Computed values

Formula & Space group & Case & Method & Remark & Result \\
\hline
gamma-BaAlF$_{5}$ & P2$_{1}$ & hole carriers & r2SCAN + spin-orbit coupling & The holes are so heavy that they may hop rather than move in bands, which the calculation assumes & S at carrier concentration 1e+18 cm⁻³ and T = 900 K 916 μV K⁻¹; S at carrier concentration 1e+19 cm⁻³ and T = 900 K 718 μV K⁻¹; S at carrier concentration 1e+20 cm⁻³ and T = 900 K 520 μV K⁻¹; S at carrier concentration 1e+21 cm⁻³ and T = 900 K 323 μV K⁻¹ \\
galena (PbS) & Fm-3m & - & r2SCAN + spin-orbit coupling & The undoped crystal's own electrons and holes change the coefficient by 10 μV/K or more up to 10¹⁸ per cm³ at 300 K, up to 10¹⁹ at 600 K and up to 10¹⁹ at 900 K, and the second set's often at heavier doping and lower temperature too. Those values hang on the gap, and on giving electrons and holes the same relaxation time. r2SCAN usually makes a gap too narrow. HSE06 gives these bands a gap of 0.29 eV & σ/τ at zero doping and T = 300 K 0.089 ×10¹⁸ per Ω m s; σ/τ at zero doping and T = 600 K 0.91 ×10¹⁸ per Ω m s; σ/τ at zero doping and T = 900 K 2.7 ×10¹⁸ per Ω m s \\
Sc$_{2}$CoAl$_{4}$Ge$_{2}$ & I4/mmm & - & DFT (r2SCAN) & - & plasma energy ħω_p along a 3.5 eV; ω$_{p}$ (E ∥ c) 1.9 eV \\
BaThAs$_{2}$ & R-3m & elements: metals & DFT (r2SCAN) & - & energy cost of the most favourable interchange of two atoms of different species 1.52 eV \\